Formula; Space group; Functional; Calculated electronic band gap [eV]
LaMg2InGe; I4mm; r²SCAN; 0.0